{"compound": "Al2YN3", "space_group": "#36", "method": "DFT-r2SCAN", "percentage change in lattice constant a for a volume change of 1%": 0.33, "relative change in lattice constant b (%) for a volume expansion of 1%": 0.32, "percent c-axis strain at 1% volumetric strain": 0.35}
{"compound": "6H-ZnSe", "space_group": "P63mc", "method": "DFT-r2SCAN", "percentage change in lattice constant a for a volume change of 1%": 0.34, "percent c-axis strain at 1% volumetric strain": 0.32}
{"compound": "DyAl3", "space_group": "R-3m", "method": "DFT-r2SCAN", "percentage change in lattice constant a for a volume change of 1%": 0.39, "percent c-axis strain at 1% volumetric strain": 0.21}
{"compound": "InCo2Zr2", "space_group": "#127", "method": "DFT-r2SCAN", "percentage change in lattice constant a for a volume change of 1%": 0.30, "percent c-axis strain at 1% volumetric strain": 0.41}
{"compound": "Mg2SnGeP4", "space_group": "I-4", "method": "DFT-r2SCAN", "percentage change in lattice constant a for a volume change of 1%": 0.32, "percent c-axis strain at 1% volumetric strain": 0.37}
{"compound": "PtBaAs2", "space_group": "#63", "method": "DFT-r2SCAN", "percentage change in lattice constant a for a volume change of 1%": 0.35, "relative change in lattice constant b (%) for a volume expansion of 1%": 0.35, "percent c-axis strain at 1% volumetric strain": 0.30}
{"compound": "zirconium disilicide", "space_group": "#62", "method": "DFT-r2SCAN", "percentage change in lattice constant a for a volume change of 1%": 0.45, "relative change in lattice constant b (%) for a volume expansion of 1%": 0.20, "percent c-axis strain at 1% volumetric strain": 0.35}
{"compound": "monoclinic titanium(II) oxide", "space_group": "#12", "method": "r2SCAN+U", "percentage change in lattice constant a for a volume change of 1%": 0.33, "relative change in lattice constant b (%) for a volume expansion of 1%": 0.31, "percent c-axis strain at 1% volumetric strain": 0.38}